{"formula": "HfTiAg", "sg": "P4/nmm", "xc": "MACE-MPA-0 (machine-learned potential)", "unit-cell volume (6 atoms) [Å³]": 112.6}
{"formula": "HfTi₄MoN₆", "sg": "C2/m", "xc": "r2SCAN", "unit-cell volume [Å³]": 239.7, "number of atoms in the cell": 24}
{"formula": "ordered Hf₀.₇₅Zr₀.₂₅Se₂", "sg": "R3̄m", "xc": "r2SCAN+rVV10", "unit-cell volume (hexagonal axes, 36 atoms) [Å³]": 935.3}
{"formula": "NaLi₂FeF₆", "sg": "P3̄1c", "xc": "r2SCAN+U", "unit-cell volume (Z = 2) [Å³]": 227.6, "volume per atom [Å³]": 11.38}
{"formula": "Y2ScSb3", "sg": "C2/m", "xc": "r2SCAN+rVV10", "unit-cell volume [Å³]": 674.2, "number of atoms in the cell": 24, "volume per atom [Å³]": 28.09}
{"formula": "scandium disilicate", "sg": "P2₁/c", "xc": "SevenNet-0 (machine-learned potential)", "unit-cell volume [Å³]": 257.8, "number of formula units Z": 2}
{"formula": "cubic zirconium dioxide", "sg": "Fm3̄m", "xc": "HSE06", "unit-cell volume (12 atoms) [Å³]": 130.3}
{"formula": "NiAs2", "sg": "C2/c", "xc": "HSE06", "unit-cell volume (Z = 4) [Å³]": 211.7}